Computed values

Q: What does r2SCAN+rVV10 give for UHg$_3$O$_6$ (#148)?
A: The enthalpy of formation is -1.39 eV atom⁻¹.

Task: estimate the PBE result for Li2MnTeO6 (R3).
Answer: maximum local moment m$_{max}$ 2.37 μB, magnetisation μ$_{0M}$ 0.36 T and energy by which FM order is favored over the best competing order 0.4 meV per magnetic atom

Task: estimate the r2SCAN+rVV10 result for CsHBr$_2$ (#140).
Answer: net magnetization 0.00 μB per atom

Task: estimate the PET-MAD-S 1.6 (machine-learned potential) result for calcium cyanamide (CaCN$_2$) (#166) ((0001) biaxial strain, ε$_∥$ = +1.5%, ε$_⊥$ = 0).
Answer: lowest ω$_{opt}$(Γ) (< 0 if imaginary) 227.3 cm⁻¹

Task: estimate the r2SCAN result for Pb$_2$Tl$_2$Rb$_5$F$_{11}$ (#139).
Answer: V/N 20.0 A^3/atom

Q: What does r2SCAN+U+rVV10 give for NbCoI$_6$ (#146) (remark: the magnetic order is undecided)?
A: The maximum local moment m$_{max}$ is 2.59 μB, the magnetisation μ$_{0M}$ is 0.00 T and the energy by which FM order is favored over the best competing order is -1 meV per magnetic atom.

Task: estimate the r2SCAN result for MoNbTi (#164).
Answer: net magnetization 0.00 μB per atom

Q: What does r2SCAN give for NiErSb$_2$ (#129) (remark: 4f moments left out)?
A: The net magnetization is 0.00 μB per atom.